DFT results

Compound  Space group  System  Method  Surface EA [eV]
Ag2CuF4(201) surface  Cmmm  F-terminated, with Ag2CuF2 beneath, from the bulk band edges  r2SCAN meta-GGA  4.9
C16H6O8Zn2(001) surface  C2/c  terminated by 2 H, with Zn beneath, from the bulk band edges  HSE06 hybrid DFT  3.3
LiBS2O8  Pc  (001) surface, ending in half a plane of O over half a plane of O and S, from the bulk band edges  r2SCAN meta-GGA  2.6
MgAg2GeS4(100) surface  I-4  11.3 Å thick layer  r2SCAN meta-GGA  4.6
Al(OH)2I·2H2O(100) surface  C2/c  terminated by half a plane of H, with H beneath, from the bulk band edges  HSE06 hybrid DFT  0.7
CaMnCl6  C2  free-standing 2D crystal, 1-layer  rVV10  6.1
NiSe  P63/m  (0001) surface, 3.7 Å film  r2SCAN meta-GGA  5.0
MnSn4Te5(100) surface  I4  SnTe-terminated, with MnTe beneath, from the bulk band edges  r2SCAN+rVV10  4.0
Ga2SbP  I-42d  (101) surface, ending in half a plane of Sb over Ga, from the bulk band edges  r2SCAN meta-GGA  3.5
Lu2Si2O7(101) surface  P4_32_12  O-terminated, with O beneath, from the bulk band edges  HSE06 hybrid DFT  1.4
BaSr2ZnO4(001) surface  Cmcm  terminated by half a plane of BaZnO, with O beneath, from the bulk band edges  r2SCAN meta-GGA  1.0
CoNbO4(001) surface  C2/m  terminated by 2 O, with Co beneath, from the bulk band edges  HSE06 hybrid DFT  4.7